Calculations on rhombohedral ScAlCO (R-3m, No. 166) with r²SCAN yield a cell volume V (hexagonal axes) of 278.4 Å³ and a number of formula units Z of 6.

With PET-OMAD-S (machine-learned potential), we obtain for tetragonal ZrTaAu (P4/nmm, No. 129) a conventional cell volume (Z = 2) of 111.9 Å³ and a volume per atom of 18.66 Å³.

Calculations on tetragonal Li10PbHg5Sn4Te20 (I-4, No. 82) with r2SCAN+rVV10 yield a unit-cell volume (80 atoms) of 2591 Å³ and a volume per atom of 32.39 Å³.

Calculations on monoclinic Ba2BiTaO6 with PBEsol yield a unit cell volume of 310.8 Å³, a number of atoms in the cell of 20 and a volume per atom of 15.54 Å³.

Calculations on monoclinic Co2NiB3 (P2_1/m, No. 11) with r²SCAN yield a unit-cell volume (Z = 2) of 92.16 Å³.

Calculations on rhombohedral CoNiSi4 (R-3m, No. 166) with GFN1-xTB (tight binding) yield a unit cell volume (hexagonal axes, 36 atoms) of 511.8 Å³ and a volume per atom of 14.22 Å³.

Calculations on orthorhombic CsFeO2 (Pbca, No. 61) with r2SCAN+U yield a unit-cell volume (Z = 16) of 1184 Å³.

Calculations on BeZn4Se2Te3 (Cm) with r²SCAN yield a unit cell volume of 498.2 Å³ and a number of formula units Z of 2.

With BEEF-vdW, we obtain for hexagonal CsMnBr3 (P6_3/mmc, No. 194) a cell volume V of 360.0 Å³ and a number of formula units Z of 2.

Calculations on tetragonal ScPdAg (I4mm, No. 107) with HSE06 yield a unit cell volume (Z = 2) of 107.2 Å³.

With r2SCAN+rVV10, we obtain for orthorhombic Ba3Bi5 (Fdd2, No. 43) a unit cell volume (64 atoms) of 2476 Å³.

Calculations on fcc Co with r²SCAN yield a volume of the unit cell (4 atoms) of 43.38 Å³.